Computed values

crystal; space group; functional; result
NiPd2Cu2; C2/m; r²SCAN; "EFG tensor eigenvalue V_zz for Ni -3.31 ×10²¹ V/m²; quadrupole asymmetry parameter for nickel 0.26; abs(C_Q) for Ni 13.0 MHz; highest pure quadrupole resonance frequency of nickel 6.55 MHz; EFG tensor eigenvalue V_zz for Pd -2.75 ×10²¹ V/m²; quadrupole asymmetry parameter for palladium 0.24"
BaInGeF; #129; r²SCAN+rVV10; "EFG tensor eigenvalue V_zz for Ba 4.64 ×10²¹ V/m²; quadrupole asymmetry parameter for barium 0.00; abs(C_Q) for Ba 26.5 MHz; highest pure quadrupole resonance frequency of barium 13.2 MHz; EFG tensor eigenvalue V_zz for In -5.40 ×10²¹ V/m²; quadrupole asymmetry parameter for indium 0.00"
La2NiP; #63; r²SCAN+rVV10; "EFG tensor eigenvalue V_zz for Ni 3.44 ×10²¹ V/m²; quadrupole asymmetry parameter for nickel 0.63; abs(C_Q) for Ni 13.5 MHz; highest pure quadrupole resonance frequency of nickel 7.16 MHz; EFG tensor eigenvalue V_zz for P 0.66 ×10²¹ V/m²; quadrupole asymmetry parameter for phosphorus 0.25"
Gd2Cu2O2TeS; #99; r²SCAN; "EFG tensor eigenvalue V_zz for Cu 1.82 ×10²¹ V/m²; quadrupole asymmetry parameter for copper 0.58; abs(C_Q) for Cu 9.66 MHz; highest pure quadrupole resonance frequency of copper 5.10 MHz; EFG tensor eigenvalue V_zz for O 0.70 ×10²¹ V/m²; quadrupole asymmetry parameter for oxygen 0.89"